formula	space group	functional	formation energy [eV atom⁻¹]
Bi₂Ca₂RbCs	#99	r²SCAN+rVV10	-0.9
RhNi₂Co₂	#12	r²SCAN	0.0